First-principles data

WC (space group Cmcm, no. 63); mBEEF; cell volume V (Z = 4) 90.15 Å³
LaSnO (space group P4/nmm, no. 129); MACE-MPA-0 (machine-learned potential); cell volume V (Z = 2) 138.3 Å³
LaPdGa (space group P-6m2); r2SCAN; cell volume V (Z = 1) 69.03 Å³
Sc₄PSb₃ (space group Cmmm, no. 65); r2SCAN; cell volume V 379.0 Å³; number of atoms in the cell 16
VTaO₄ (space group R3̄m, no. 166); r²SCAN+rVV10; cell volume V (hexagonal axes, Z = 3) 175.5 Å³
SnGeC (space group P1̄, no. 2); r2SCAN; cell volume V (Z = 24) 1603 Å³; volume per atom 22.26 Å³
alpha-TeO₂ (space group P4₁2₁2, no. 92); rev-vdW-DF2; cell volume V 177.1 Å³; number of atoms in the cell 12; volume per atom 14.76 Å³
InTiF₅ (space group Imm2, no. 44); PET-MAD-S 1.6 (machine-learned potential); cell volume V (14 atoms) 262.6 Å³
GaBPSb (space group R3m, no. 160); PBE; cell volume V (hexagonal axes) 228.9 Å³; number of formula units Z 3
Rh₂NiIn₄ (space group I4/mmm, no. 139); HSE06; cell volume V (14 atoms) 252.2 Å³
beta-cristobalite SiO₂ (space group I4̄2d, no. 122); r2SCAN; cell volume V (Z = 4) 180.4 Å³
Na₃NpF₇ (space group Cm, no. 8); r2SCAN; cell volume V 329.6 Å³; number of atoms in the cell 22